Computed values

| Compound | Symmetry | Method | Result |
|---|---|---|---|
| trigonal Al2V3Ti3C4 | P-3m1 | DFT-r2SCAN | cell volume (12 atoms) 141.1 Å³ |
| AcHO | R-3m | r²SCAN+rVV10 | cell volume (hexagonal axes) 315.5 Å³; number of formula units Z 6 |
| C15 NaPt2 | Fd-3m | DFT-HSE06 | cell volume 423.1 Å³; number of formula units Z 8 |
| NiAs-type titanium monoarsenide | P6_3/mmc | DFT-r2SCAN | cell volume (Z = 2) 70.52 Å³ |